[r²SCAN+rVV10] Pd(001) in contact with baddeleyite-type ZrO₂(001) (remark: this method failed a lab check: a work of adhesion's change between two substrates): interfacial work of separation = 1.46 J m-2, work of adhesion (limited to the metal's work of cohesion) = 1.46 J m-2, equilibrium contact angle = 108 deg
[r²SCAN+rVV10] KNbO₃(010) (Amm2) on a MgSe(100) (Fm3̄m) substrate: interfacial work of separation = 0.738 J m-2, minimum atom–atom distance between film and substrate = 2.05 angstrom, interface dipole = -1.34 eV
[r²SCAN+rVV10] Ag(111) (Fm3̄m) on a BiVO₄(001) (Pbcn) substrate (remark: this method failed a lab check: work of separation): interfacial work of separation = 0.69 J m-2
[r²SCAN+rVV10] Ni₃B(010) (Pnma) on a TaN(100) (Fm3̄m) substrate: interfacial work of separation = 3.74 J m-2, minimum atom–atom distance between film and substrate = 1.97 angstrom, contact potential difference Φ(Ni₃B) − Φ(TaN) = 1.74 eV